DFT results

r2SCAN run on AlRhF₆ (space group R3̄) finished: unit-cell volume (hexagonal axes) = 266.4 Å³, number of formula units Z = 3, volume per atom = 11.10 Å³
r²SCAN+rVV10 run on Ba₂CdSb₂ (space group Cmc2₁) finished: cell volume V (20 atoms) = 754.2 Å³, volume per atom = 37.71 Å³